First-principles data

When nevskite (BiSe) in P-3m1 is calculated with r2SCAN+rVV10, the computed band gap is 0.00 eV.
We ran HSE06 hybrid DFT on BN in F-43m (+1.2% uniaxial strain along [001]) and found that its computed band gap is 5.66 eV. Experiment gives unstrained BN (zincblende, F-43m) a band gap of 6.4 eV (300 K, indirect).
We ran HSE06 hybrid DFT on BaNi2Al2 in C2/m (on the lattice of BaNi2Ga2) and found that its computed band gap is 0.00 eV.
When Zr₂FeN in P6₃/mmc is calculated with DFT (PBEsol), the computed band gap is 0.00 eV.
When V₆CN₅ in P-3m1 is calculated with mBEEF, the computed band gap is 0.00 eV.
When K2TiBr4Cl2 in I4/mmm is calculated with mTASK, the computed band gap is 2.52 eV.
When C₁₉H₉F₆O₃P in R-3c is calculated with HSE06 hybrid DFT, the computed band gap is 2.57 eV.
When lithium monoarsenide in P3₂21 is calculated with r2SCAN meta-GGA, the computed band gap is 0.00 eV.
When B₅O₆Br₃ in R-3c is calculated with HSE06 hybrid DFT, the computed band gap is 4.85 eV.
When Co₂ZnSn in Fm-3m ((110) plane strained biaxially by +2.4%, remaining dimensions unchanged) is calculated with optB88-vdW, the computed band gap is 0.00 eV.
When Mg2Rh3Ga5 in C2/c is calculated with r2SCAN meta-GGA, the computed band gap is 0.00 eV.
We ran HSE06 hybrid DFT on InRuF6 in R-3 and found that its computed band gap is 2.76 eV.
We ran r2SCAN meta-GGA on stannite Ag2CdGeSe4 in I-42m and found that its computed band gap is 0.29 eV.
We ran HSE06 hybrid DFT on bismuth oxytelluride in I4/mmm (-0.8% isotropic strain within the (110) plane) and found that its computed band gap is 0.33 eV.
When the (101) surface of SrSc4Zn5 in P4/mmm (10.0 Å film) is calculated with HSE06 hybrid DFT, the computed band gap is 0.00 eV.
We ran r2SCAN+U on SrCaCrNbO₆ in Pc and found that its computed band gap is 2.71 eV.
We ran HSE06 hybrid DFT on Mg4Pd2SnGe in P-6m2 and found that its computed band gap is 0.00 eV.
When CuAl₂AsSe₂ in I-4m2 is calculated with HSE06 hybrid DFT, the computed band gap is 1.85 eV.
When Na₄Sc₃MoO₈ in R-3m is calculated with HSE06 hybrid DFT, the computed band gap is 2.99 eV.
When PdRu₂O₄ in P2/m is calculated with r2SCAN meta-GGA, the computed band gap is 0.00 eV.
When MgTi₂Pt₂ in Immm is calculated with HSE06 hybrid DFT, the computed band gap is 0.00 eV.
When ordered OsGa₀.₅Al₁.₅ in C2 is calculated with HSE06 hybrid DFT, the computed band gap is 0.99 eV.
We ran HSE06 hybrid DFT on CaEuV2O8 in I-4m2 and found that its computed band gap is 0.00 eV.
When NaLiY2F8 in Cmcm is calculated with HSE06 hybrid DFT, the computed band gap is 9.60 eV.
When Sr2Ni2Ge in C2/c is calculated with HSE06 hybrid DFT, the computed band gap is 0.00 eV.
When NaSrZnBi in F-43m (at the lattice parameters of NaSrHgBi) is calculated with HSE06 hybrid DFT, the computed band gap is 0.41 eV.
We ran HSE06+D3(BJ) on a nanosheet of HfTiSnS₆ in Cm (3L) and found that its computed band gap is 1.45 eV.
When Ba5OSe4 in I4 is calculated with HSE06 hybrid DFT, the computed band gap is 2.92 eV.
When CuAg3 in Pm-3m (on the lattice of PdAg3) is calculated with HSE06 hybrid DFT, the computed band gap is 0.00 eV.
We ran HSE06 hybrid DFT on Na2IrF6 in P-31m (at 5 GPa) and found that its computed band gap is 2.03 eV.
We ran PBEsol+DMFT on SrPdAuSi₂ in I-4m2 and found that its computed band gap is 0.00 eV.
When alpha-potassium ytterbium double tungstate is calculated with HSE06 hybrid DFT, the computed band gap is 4.72 eV.